Simulation summary

At the DFT (r2SCAN) level, Li5Mg2Ag5 (C2/m) shows an average QTAIM atomic volume of Li of 3.7 Å^3, an average QTAIM atomic volume of Mg of 9.5 Å^3 and an average QTAIM atomic volume of Ag of 32.9 Å^3.

At the DFT (r2SCAN) level, Sn$_4$Ag$_4$Sr$_3$ (Immm, no. 71) shows an average QTAIM atomic volume of Sr of 21.2 Å^3, an average QTAIM atomic volume of Ag of 27.1 Å^3 and an average QTAIM atomic volume of Sn of 33.2 Å^3.

According to DFT (r2SCAN), ZnRuLa$_2$C (P4/mmm, no. 123) has an average QTAIM atomic volume of La of 23.1 Å^3, an average QTAIM atomic volume of Ru of 25.0 Å^3, an average QTAIM atomic volume of Zn of 27.2 Å^3 and an average QTAIM atomic volume of C of 12.6 Å^3.

According to r2SCAN+rVV10, C$_{13}$H$_{14}$O$_6$ (P-1, no. 2) has an average QTAIM atomic volume of C of 8.5 Å^3, an average QTAIM atomic volume of H of 6.2 Å^3 and an average QTAIM atomic volume of O of 15.7 Å^3.

At the r2SCAN+rVV10 level, BiK$_3$Te$_3$ (P2$_1$3, no. 198) shows an average QTAIM atomic volume of K of 22.8 Å^3, an average QTAIM atomic volume of Bi of 36.1 Å^3 and an average QTAIM atomic volume of Te of 55.5 Å^3.

At the DFT (r2SCAN) level, RuV$_3$ (Cmcm, no. 63) shows an average QTAIM atomic volume of V of 11.1 Å^3 and an average QTAIM atomic volume of Ru of 19.3 Å^3.

At the DFT (r2SCAN) level, Pd5AgTe (P4/mmm) shows an average QTAIM atomic volume of Pd of 17.0 Å^3, an average QTAIM atomic volume of Ag of 15.4 Å^3 and an average QTAIM atomic volume of Te of 19.7 Å^3.

According to r2SCAN+rVV10, ZnYFrTe$_3$ (Cmcm, no. 63) has an average QTAIM atomic volume of Fr of 43.6 Å^3, an average QTAIM atomic volume of Y of 16.2 Å^3, an average QTAIM atomic volume of Zn of 16.5 Å^3 and an average QTAIM atomic volume of Te of 47.3 Å^3.

According to DFT (r2SCAN), UBa$_2$Na$_2$O$_2$S$_4$ (P-1, no. 2) has an average QTAIM atomic volume of Na of 9.6 Å^3, an average QTAIM atomic volume of Ba of 26.4 Å^3, an average QTAIM atomic volume of U of 16.1 Å^3, an average QTAIM atomic volume of O of 15.3 Å^3 and an average QTAIM atomic volume of S of 34.7 Å^3.

At the r2SCAN+rVV10 level, Fr6H5F (C2/m) shows an average QTAIM atomic volume of Fr of 45.1 Å^3, an average QTAIM atomic volume of H of 18.6 Å^3 and an average QTAIM atomic volume of F of 18.2 Å^3.

According to r2SCAN+rVV10, BiEu$_2$CaNa$_3$Sb$_2$ (Amm2, no. 38) has an average QTAIM atomic volume of Na of 10.0 Å^3, an average QTAIM atomic volume of Ca of 17.3 Å^3, an average QTAIM atomic volume of Eu of 25.3 Å^3, an average QTAIM atomic volume of Bi of 61.5 Å^3 and an average QTAIM atomic volume of Sb of 55.2 Å^3.

According to DFT (r2SCAN), Rh7In (Fm-3m) has an average QTAIM atomic volume of Rh of 14.6 Å^3 and an average QTAIM atomic volume of In of 12.6 Å^3.